Calculated properties

Within HSE06 hybrid DFT, SnPb2S3 (#71) (ε_biax = +1.5% in the (010) plane) is found to have a maximum distance from Pb to its first-shell neighbors of 3.046 Å and a strain perpendicular to the (010) plane of -0.374 %.